First-principles data

| compound | symmetry | system | theory | remark | computed band gap [eV] |
|---|---|---|---|---|---|
| LuInSb2O8 | Cm | - | HSE06 | - | 3.37 |
| Mg2V2O7 (magnesium vanadium oxide) | C2/m | -1.5% biaxial strain in the (100) plane | r²SCAN | - | 3.00 |
| Ni2Pt2SnSi (nickel platinum tin silicide) | P4mm | - | r²SCAN | - | 0.00 |
| CuAlSi2O6 | C2/c | - | r²SCAN | - | 1.96 |
| AlRuIrO6 | P-31c | - | r²SCAN | - | 0.00 |
| LaYO2(O2) | Cm | - | DD-r2SCANH with spin-orbit coupling | - | 6.55 |
| SrFePtP2 | I-4m2 | - | LDA (VWN) | - | 0.00 |
| Pr2Zr2O7 pyrochlore | - | - | HSE06 | 4f levels left out | 5.28 |